Computed values

r²SCAN+rVV10 predicts that As5 Cd1 Cu1 Si3 [Fdd2] has a net magnetic moment of 0.00 μB per formula unit.